## CsYInTe3 (P2_1/m)
r²SCAN+rVV10 results
volume per atom: 38.5 A^3/atom

## CdSe2O5 (C2/c), electrons
r²SCAN + SOC results
S (600 K, doping 1e+18 cm⁻³): -660 uV/K
S (600 K, doping 1e+19 cm⁻³): -462 uV/K
S (600 K, doping 1e+20 cm⁻³): -268 uV/K
S (600 K, doping 1e+21 cm⁻³): -103 uV/K

## Ca2PtZn5 (Cmcm)
r²SCAN results
R at λ = 450 nm: 65 %
R at λ = 550 nm: 71 %
R at λ = 633 nm: 71 %
R at λ = 650 nm: 72 %

## chalcopyrite MgSnAs2 (I-42d)
r²SCAN results
electronic part of the relative permittivity at the r²SCAN level: 9.63

## Rh11VO18 (Pc)
r²SCAN+U results
largest atom-resolved magnetic moment: 1.48 Bohr magnetons
saturation magnetisation μ_0M_s: 0.00 T
min(E_non-FM) − EFM: -1 meV per magnetic atom

## Ta2Nb4C3 (P3m1)
SevenNet-0 (machine-learned potential) results
B0: 227 GPa

## Sc2CoRu3 (R-3m)
r²SCAN results
G: 53.9 GPa
Young's modulus of elasticity: 147 GPa
Poisson's ratio σ: 0.37
density: 8.05 g/cm³
inverse volume compressibility: 183 GPa
universal elastic anisotropy index: 1.2

## Y2SiAs (Cmcm)
r²SCAN results
plasma energy: 2.59 eV
Fermi-surface rms average of vF: 4.61 ×10⁵ m/s
product of electrical resistivity ρ and carrier mean free path λ: 35.0 ×10⁻¹⁶ Ω m²
lowest plasma frequency ωp: 2.18 eV
largest intraband plasma frequency: 3.24 eV
figure of merit ρλ along the optimal transport axis: 20.7 ×10⁻¹⁶ Ω m²

## Pd3In2Se2 (R-3m)
r²SCAN results
Pd 4d projected DOS at the Fermi level (states/eV per Pd atom): 0.40
In 5s projected DOS at the Fermi level (states/eV per In atom): 0.15
In 5p projected DOS at the Fermi level (states/eV per In atom): 0.17
Se 4p projected DOS at the Fermi level (states/eV per Se atom): 0.46

## CuAsTeSe (Pnma), temperature: 600, bands: hse06, carriers: holes, doping: 19
phonons at Γ and the response to a field (r²SCAN+rVV10) results
εs (AMSET input): 21.8
effective POP energy: 17 meV

## amorphous SiO2/largely crystalline HfO2 with an oxide layer of Ho, at 3.6×10¹⁴ cations/cm²
r²SCAN results
remark: a learned potential made the glass; this method failed its lab check
gate threshold voltage shift: -0.063 V
additional thickness: 1.286 angstrom
energy difference ΔE per cation relative to the parent oxide crystal: -0.138 eV

## RbSbS2 (P-1)
AM05 results
theoretical largest energy gap near the Fermi level: 1.959 eV
theoretical gap between the highest occupied and lowest unoccupied levels: 1.959 eV

## ε1-copper germanide (Pmmn)
phonons alone in PBEsol, at 300 K results
electronic mean free path ℓ at T = 300 K: 13.3 nm

## Sc4Bi3Se (P-6m2)
r²SCAN+rVV10 results
B0: 69 GPa

## ThOBr (R-3m)
r²SCAN+rVV10 results
m* of holes parallel to the (001) plane: 1.9 m0
mh* along c: 11 m0

## wurtzite ZnO (P63mc), C on O's site
r²SCAN with HSE06 band edges results
unpaired-electron count n_unp at a net charge of +4: 0.00
unpaired-electron count n_unp at a net charge of +3: 1
unpaired-electron count n_unp at a net charge of +2: 0.00
unpaired-electron count n_unp at a net charge of +1: 3
unpaired-electron count n_unp at a net charge of 0: 2
unpaired-electron count n_unp at a net charge of -1: 1

## SrLaTi2O6 (Pc)
r²SCAN+U results
theoretical energy band gap: 0.19 eV

## Nb2VIr9 (P4/mmm)
r²SCAN results
ΔHf: -0.62 eV/atom

## C10H8AgN3O2 (P2/c), electrons
r²SCAN + SOC results
remark: The undoped crystal's own electrons and holes change the coefficient by 10 μV/K or more up to 10¹⁹ per cm³ at 900 K, and the second set's often at heavier doping and lower temperature too. Those values hang on the gap, and on giving electrons and holes the same relaxation time. r2SCAN usually makes a gap too narrow. HSE06 gives these bands a gap of 2.16 eV
maximum PF/τ at 300 K: 8.0 ×10¹⁰ W/(m K² s)
maximum PF/τ at 600 K: 14 ×10¹⁰ W/(m K² s)

## Ag5Cu3 (Amm2), -0.8% axial strain in the [010] direction
PET-OMAD-S (machine-learned potential) results
volume per atom: 14.7 A^3/atom

## chalcopyrite cadmium silicon phosphide
optB88-vdW results
remark: without LO-TO splitting
highest Γ-point phonon frequency: 457 cm⁻¹

## Li2C2N8·2H2O (P-1)
r²SCAN and r²SCAN+rVV10 results
ε(0): 3.8

## Y3InTe (P21/m)
r²SCAN+rVV10 results
R at λ = 450 nm: 40 %
R at λ = 550 nm: 40 %
R at λ = 633 nm: 45 %
R at λ = 650 nm: 45 %

## Fe15Co (Pm-3m)
r²SCAN results
Fe RMS displacement per axis at 0 K: 0.039 angstrom
Co RMS displacement per axis at 0 K: 0.038 angstrom

## Nb2P4O15 (P21)
r²SCAN results
Fröhlich polaron constant α of conduction electrons: 7.08
average ħω_LO: 80 meV

## Ac2SiBr2 (P-3m1), sheet, 2 layers
r²SCAN+D3(BJ)-ATM results
cleavage energy: 0.17 J/m^2

## Al2GeO4(OH)2 (C2/c)
r²SCAN results
volume per atom: 8.9 A^3/atom

## MnCu2Ga (F-43m)
MACE-MPA-0 (machine-learned potential) results
volume per atom: 13.3 A^3/atom

## tetragonal TaMoN(001) on top of cubic BaTe(100)
r²SCAN+rVV10 results
minimum distance across the interface d_min: 2.99 angstrom
interface dipole Δ: 0.117 eV

## Li3GaSiO5 (Pna21)
r²SCAN results
maximum Pockels coefficient r_max: 1.64 pm/V
largest EO figure of merit n³r: 7.75 pm/V
largest electro-optic n³r normalised to the permittivity along the field: 1.11 pm/V

## SrCuAl (C2/m)
r²SCAN results
Sr 4d projected DOS at the Fermi level (states/eV per Sr atom): 0.53
Cu 3d projected DOS at the Fermi level (states/eV per Cu atom): 0.093
Al 3p projected DOS at the Fermi level (states/eV per Al atom): 0.62

## Cs8Au4HBr3 (R-3m)
r²SCAN+rVV10 results
EFG tensor eigenvalue Vzz for H: 0.00 ×10²¹ V/m²
EFG tensor eigenvalue Vzz for Br: -0.51 ×10²¹ V/m²
asymmetry parameter of the electric field gradient at Br: 0.85
size of the Br NMR quadrupolar coupling CQ: 3.79 MHz
Br NQR frequency ν_NQR (highest line): 2.11 MHz